Simulation summary

r2SCAN run on monoclinic PtAu2Sn2Sb2 [C2/m] finished: volume-specific absorption cross-section σ_abs/V of a small sphere in H₂O (400–700 nm) = 12 μm²/μm³, volume-specific absorption cross-section σ_abs/V of a small sphere in H₂O (700–1350 nm) = 3.7 μm²/μm³
PET-OMat-S (machine-learned potential) run on trigonal MnNi3Ga2 [P-3m1] finished: Voigt–Reuss–Hill shear modulus = 36.59 GPa, Young's modulus E in the Hill approximation = 101.5 GPa, elastic stiffness coefficient c11 = 248.8 GPa, elastic stiffness coefficient c12 = 116.8 GPa, elastic stiffness coefficient c13 = 86.46 GPa, elastic stiffness coefficient c33 = 269.6 GPa
HSE06+SOC run on orthorhombic ordered Hg0.5Cd0.5Te [Pmn21], holes finished: peak τ-scaled power factor σS²/τ at 300 K = 4.3 ×10¹⁰ W/(m K² s), peak τ-scaled power factor σS²/τ at 600 K = 13 ×10¹⁰ W/(m K² s), peak τ-scaled power factor σS²/τ at 900 K = 23 ×10¹⁰ W/(m K² s)
HSE06 run on amorphous AlO (atomic ratio Al:O = 40:60), point defect Ge_Al, arithmetic mean over sites (remark: this method failed its lab check; a learned potential made the glass) finished: effective correlation energy U_eff at q = 0 = -0.82 eV
HSE06 run on monoclinic HfO2, Mg_Hf–Mg_Hf complex (remark: Mg_Hf–Mg_Hf(-4) may not be converged; shallow levels aren't counted) finished: lowest charge at which the defect is stable = -4 e
HSE06 run on tetragonal Nb3Au2 [I4/mmm], uniaxially strained by +1.5% along [100] finished: lowest q = 0 optical phonon frequency ν_opt (minus sign if imaginary) = 94.27 cm^-1
r2SCAN run on hexagonal Zr4SnSiC2 [P-6m2] finished: elastic stiffness C11 = 257 GPa, elastic stiffness C12 = 73.3 GPa, elastic stiffness C13 = 99.4 GPa, elastic stiffness C33 = 269 GPa, elastic stiffness C44 = 105 GPa
r2SCAN run on rhombohedral Mg2HfNi9 [R-3m] finished: DOS(EF) = 0.74 per eV per atom